DFT results

AlHgSe₂ (No. 140) by r2SCAN+rVV10 -> states at Fermi level with spin-orbit coupling 0.30 per eV per atom
Ir₂NiMn (No. 119) by r2SCAN -> field gradient's asymmetry (Mn) 0.00, field gradient Vzz (Ni) -0.10 ×10²¹ V/m², field gradient's asymmetry (Ni) 0.00
ThAsSe (No. 129) by r2SCAN -> band centre from the Fermi level (filled shells, As 4p) -3.39 eV, electrons per atom (filled shells, Se 4p) 4.5, band centre from the Fermi level (filled shells, Se 4p) -4.26 eV
LiZn3InS5 (P1), (310) surface by r2SCAN+rVV10 -> surface energy 0.70 J/m²